{"compound": "Os₄Sr₇O₁₉", "space_group": "C2/m", "method": "DFT (r2SCAN)", "NN Os–O separation [Å]": 1.81, "NN Sr–O separation [Å]": 2.50}
{"compound": "Cs2GdYS4", "space_group": "P-3m1", "method": "r²SCAN+rVV10", "NN Y–S separation [Å]": 2.77, "NN Gd–S separation [Å]": 2.79, "NN Cs–S separation [Å]": 3.46}
{"compound": "Ga₂PbBr₈", "space_group": "C2/m", "method": "r²SCAN+rVV10", "NN Ga–Br separation [Å]": 2.29, "NN Pb–Br separation [Å]": 3.03}
{"compound": "GaLaGe₂", "space_group": "P4/mmm", "method": "DFT (r2SCAN)", "NN Ga–Ge separation [Å]": 3.14, "NN La–Ge separation [Å]": 3.14}
{"compound": "CsCdSb", "space_group": "P4/nmm", "method": "r²SCAN+rVV10", "NN Cd–Sb separation [Å]": 2.97, "NN Cs–Sb separation [Å]": 3.77}
{"compound": "Ga₂Cu₃CaSb₂O₁₂", "space_group": "Pn3̄", "method": "r²SCAN+U", "NN Cu–O separation [Å]": 1.97, "NN Ga–O separation [Å]": 1.98, "NN Sb–O separation [Å]": 1.98, "NN Ca–O separation [Å]": 2.63}
{"compound": "AuHgCsSe₂", "space_group": "Cmme", "method": "r²SCAN+rVV10", "NN Au–Se separation [Å]": 2.42, "NN Hg–Se separation [Å]": 2.72, "NN Cs–Se separation [Å]": 3.70}
{"compound": "CsHg₂N₂O₆", "space_group": "P1̄", "method": "DFT (r2SCAN)", "NN N–O separation [Å]": 1.24, "NN Hg–O separation [Å]": 2.60, "NN Cs–O separation [Å]": 3.09}
{"compound": "Ir₂BaSi₉", "space_group": "C2/c", "method": "DFT (r2SCAN)", "dNN(Si–Si) [Å]": 2.34, "NN Ir–Si separation [Å]": 2.41, "NN Ba–Si separation [Å]": 3.25}
{"compound": "CuPtSr₂", "space_group": "Amm2", "method": "DFT (r2SCAN)", "NN Pt–Cu separation [Å]": 2.57, "NN Sr–Cu separation [Å]": 3.10, "NN Sr–Pt separation [Å]": 3.15}
{"compound": "Ga₃Zr₂Sc₄N₃", "space_group": "C2/c", "method": "DFT (r2SCAN)", "NN Sc–N separation [Å]": 2.23, "NN Zr–N separation [Å]": 2.24, "NN Zr–Ga separation [Å]": 2.92}
{"compound": "Ce₂NaBr₆", "space_group": "P3̄1m", "method": "r²SCAN+U", "NN Ce–Br separation [Å]": 3.00, "NN Na–Br separation [Å]": 3.04}